First-principles data

Ta3Ir4Ga (Pmmm) | r²SCAN | per-atom electron population of the occupied Ga(4p) states 2.3 | mean energy of the filled gallium 4p states measured from the Fermi level -4.69 eV
tetragonal HgNiSi₂Y (I4̄m2, no. 119) | mBEEF | mean density of states in a window of roughly ±0.2 eV centred on EF 0.234 states/eV per atom
LaBi2O4Br (P4/mmm) | r²SCAN | valence-band separation Ev1 − Ev2 0.52 eV
Fd-3m YNi2(111) on P-3m1 Ag2BaS2(0001) | r2SCAN+rVV10 (remark: this method failed a lab check: work of separation) | separation work 2.67 J/m²